Calculated properties

Ti3SnO (space group Pm-3m) by r²SCAN → mass per unit volume 6.21 g/cm3, ΔE vs. competing phases 92 meV per atom, cohesion energy 5.30 eV per atom, DOS at the Fermi level 0.74 per eV per atom
Zn₂Pd₃Fe (space group P4/mmm) by r²SCAN → mass per unit volume 10.1 g/cm3
zinc-blende ZnS (space group F-43m) by r2SCAN+rVV10 → mass per unit volume 4.18 g/cm3, ΔE vs. competing phases -571 meV per atom, cohesion energy 3.35 eV per atom; vs lab value: density 4.09 g/cm³ (β, 300 K), cohesive energy 3.17 eV per atom (β, 298 K)
PdCr2S4 (space group Fd-3m) by r²SCAN → mass per unit volume 4.54 g/cm3
Zn16Ge15Sb32Po (space group P-4) by HSEsol → mass per unit volume 5.72 g/cm3, ΔE vs. competing phases 46 meV per atom
Cs₂LiCrC₆N₆ (space group Fm3̄m) by r²SCAN → mass per unit volume 2.56 g/cm3
non-crystalline Hf₀.₈Y₀.₁₂Sr₀.₀₈OxNy (N/(N+O) = 0.06) by r2SCAN+rVV10 (remark: a learned potential made the glass) → dens. 8.44 g/cm3
Al₄Ta₄Si₂C₉ (space group P3̄m1) by r²SCAN → mass per unit volume 7.90 g/cm3, ΔE vs. competing phases 60 meV per atom, cohesion energy 6.90 eV per atom, DOS at the Fermi level 0.13 per eV per atom